First-principles data

- PdPt₂In₂ (space group C2/c, No. 15): r²SCAN unit-cell volume 343.4 Å³, number of formula units Z 4